DFT results

Compound; Space group; Theory; Result
Ba3InGa; C2/m; r2SCAN; magnetic moment on the gallium atom 0.08 Bohr magnetons
CsNpGeI6; C2; r2SCAN+rVV10; magnetic moment on the neptunium atom 3.85 Bohr magnetons
RbGdP4O12; P21/c, no. 14; r2SCAN; magnetic moment on the gadolinium atom 6.88 Bohr magnetons
La2EuB10O19; C2, no. 5; r2SCAN; magnetic moment on the europium atom 6.68 Bohr magnetons
Na2PbPaCl8; P2/m; r2SCAN+rVV10; magnetic moment on the protactinium atom 0.93 Bohr magnetons
YSc5Al4; P4/mmm; r2SCAN; magnetic moment on the yttrium atom 0.20 Bohr magnetons
Cs2CrIF6; I4/mmm; r2SCAN+U; magnetic moment on the chromium atom 2.37 Bohr magnetons
C10H10CoN12O2; P21/c, no. 14; r2SCAN+rVV10; magnetic moment on the cobalt atom 2.59 Bohr magnetons